- Ti4Ni2Ga5 (space group P2/m, No. 10): r2SCAN rigidity modulus 72.2 GPa, Young's modulus 183 GPa, Poisson's coefficient ν 0.27, density ρ 6.70 g/cm³, B 129 GPa, universal anisotropy 0.31
- delafossite CuInO2: r2SCAN average electronic contribution to the dielectric constant 5.00, mean static relative permittivity ε_s 8.1, mean polar optical phonon energy 61 meV, average phonon energy 39 meV
- Y2NiPt3Ga4 (space group P-4m2, No. 115): r2SCAN computed electronic band gap E_g with SOC included 0.00 eV
- Cd2Zn3O5 (space group Imm2, No. 44), La-for-Cd substitution, 1 out of 6: PBEsol+D3 (remark: doubtful: it includes the strain energy of another functional's geometry) ΔE_sub -4.60 eV
- Ca2CdAs2 (space group Cmc21, No. 36): HSE06 + SOC thermoelectric power of the undoped crystal at 900 K with density-of-states scattering -773 uV/K
- La2SbSe (space group R-3m, No. 166): PBEsol Debye temperature (elastic) 245.7 K
- Sr3VMnO7 (space group I4/mmm, No. 139), configurationally random alloy: r2SCAN+U average V–O bond length 1.91 Å, average Mn–O bond length 1.99 Å
- WO3 (space group R-3c, No. 167): r2SCAN shortest W–O distance 1.90 Å
- BaPd(IO3)4 (space group P1, No. 1): BLYP heat of formation -0.62 eV per atom
- Hf4Rh5Ir (space group C2/m, No. 12): r2SCAN stiffness matrix element C44 85.3 GPa, stiffness matrix element C55 77.8 GPa, stiffness matrix element C66 91.6 GPa, stiffness matrix element C15 15.3 GPa, stiffness matrix element C25 12.5 GPa, stiffness matrix element C35 -17.1 GPa
- La2Au3Ge (space group Pmm2, No. 25): r2SCAN abs. cross section per particle volume (small sphere in water, 400–700 nm) 21 μm²/μm³, abs. cross section per particle volume (small sphere in water, 700–1350 nm) 7.3 μm²/μm³
- KNaYScTe4 (space group P2/m): rev-vdW-DF2 heat of formation -1.33 eV per atom